First-principles data

When double perovskite Ca2MgWO6 is calculated with DFT (r2SCAN), the bulk over shear modulus is 1.73, the longitudinal sound speed is 6.94 km/s, the transverse sound speed is 3.97 km/s, the mean sound speed is 4.41 km/s, the Debye temperature is 580 K and the minimum lattice thermal conductivity is 1.6 W/(m K).
We ran DFT (r2SCAN) on YAlSi2 (P-3m1) and found that its volume is 20 Å³/atom.
When monoclinic Ca2RhCu (P21/m, #11) is calculated with DFT (r2SCAN), the shear modulus is 23.7 GPa, the Young's modulus is 60.8 GPa, the Poisson ratio is 0.28, the density is 4.50 g/cm³, the hydrostatic bulk modulus is 46.4 GPa and the universal anisotropy index is 0.28.
We ran DFT (PBEsol) on the (001) surface of Ba4In2O (I41/amd) (22.8 Å film) and found that its surface energy is 0.6 J/m2.
We ran DFT (r2SCAN) on monoclinic La4In5Ge2 (P2/m, #10) and found that its permittivity at 633 nm (ε1) is -1.2 and its permittivity at 633 nm (ε2) is 19.
We ran r2SCAN+rVV10, against HSE06's band edges on a substitutional Mn impurity at the As site (MnAs) in trigonal GeAs4Se7 (P-3m1, #164) and found that its defect's acceptor level, above the valence-band top is 0.33 eV and its defect's deepest level, from the nearer band edge is 0.33 eV.
When the (10-1) surface of NaSr2OsO6 (P21/c) (ending in O over O and O) is calculated with DFT (r2SCAN), the surface energy is 0.8 J/m2.
When trigonal SrZrTeO6 (P-31c, #163) is calculated with DFT (r2SCAN), the energy above hull is 21 meV/atom, the cohesive energy is 5.51 eV/atom, the density is 5.00 g/cm³ and the formation energy with spin-orbit coupling is -2.526 eV/atom.
When tetragonal Al2TeSe4 (I4/m, #87) (T = 600 K) is calculated with r2SCAN+rVV10, the cubic forces at classical thermal displacements percent of harmonic is 23, the four phonon percent of heat carrying phonons scattering is 12 and the tunnelling percent of conductivity is 5.
We ran r2SCAN+rVV10 on Fm-3m Li2Se(110) on C2/m Ga2O3(100) and found that its work of separation is 0.683 J/m², its shortest distance across is 2.02 Å and its interface dipole is 0.0208 eV.
We ran r2SCAN+U on monoclinic Zn2CoF6 (C2/c, #15) and found that its mean electron effective mass is 0.49 m_e.
When tetragonal CdSb2 (I4122, #98) is calculated with r2SCAN+rVV10 shifted to the HSE06 gap, the refractive index at long wavelengths is 4.25, the electronic permittivity is 18.1, the refractive index at 589 nm is 5.78, the birefringence at long wavelengths is 0.008, the birefringence at 589 nm is 0.227 and the onset of direct absorption at 1 per μm is 0.86 eV.
We ran DFT (r2SCAN) on NbWB3 (Cmcm) and found that its mean Bader charge (Nb) is 1.44 e, its mean Bader charge (W) is 0.82 e and its mean Bader charge (B) is -0.75 e.
When Y3CoAlS7 (P63) is calculated with DFT (PBEsol), the lattice constant a is 9.372 Å, the lattice constant c is 6.068 Å, the density is 4.152 g/cm³ and the mean distance to the nearest neighbour is 2.386 Å.
When monoclinic Sr2ZnSbP (P21/m, #11) (T = 600 K) is calculated with r2SCAN+rVV10, the lattice thermal conductivity is 1.1 W/(m K), the isotopically pure lattice thermal conductivity is 1.1 W/(m K), the lattice thermal conductivity in 100 nm grains is 0.91 W/(m K), the lattice thermal diffusivity is 0.79 mm²/s, the isochoric heat capacity is 1.38 MJ/(m³ K) and the heat capacity weighted anharmonic linewidth percent of frequency is 3.7.
We ran r2SCAN shifted to the HSE06 gap on tetragonal Gd2ReO5 (P4/n, #85) and found that its calculated onset above band gap is 0.46 eV, its onset of direct absorption at 10 per μm is 3.69 eV, its direct absorption at 589 nm is 0.0077 per μm and its efficiency of an ideal solar cell 0.5 μm thick by direct absorption is 10.0 %.